Simulation summary

## C11H7NO2 (P-1)
r2SCAN+rVV10 results
volume of the unit cell: 409.1 Å³
number of formula units Z: 2
volume per atom: 9.740 Å³

## InB3Sb2As2 (Amm2, orthorhombic)
r2SCAN+D3(BJ)-ATM results
conventional cell volume (16 atoms): 308.5 Å³

## GaScAlN2P (Cm, monoclinic)
PET-OMAD-S (machine-learned potential) results
volume of the unit cell (Z = 4): 357.4 Å³
volume per atom: 14.89 Å³

## chalcopyrite silver aluminum disulfide (I-42d, tetragonal)
r2SCAN+D3(BJ)-ATM results
volume of the unit cell: 335.6 Å³
number of atoms in the cell: 16

## Na2TeBr3Cl3 (Cm, monoclinic)
HSE12 results
unit-cell volume (Z = 2): 580.2 Å³
volume per atom: 32.23 Å³

## Na3HoCl6 (P2_1/c, monoclinic)
r2SCAN+rVV10 results
cell volume V (20 atoms): 480.0 Å³

## ordered Si0.5Ge0.5 (P6_3/mmc, hexagonal)
MACE-MPA-0 (machine-learned potential) results
unit cell volume: 73.52 Å³
number of atoms in the cell: 4

## Mg2InGa (F222, orthorhombic)
MACE-MPA-0 (machine-learned potential) results
unit cell volume: 351.5 Å³
number of formula units Z: 4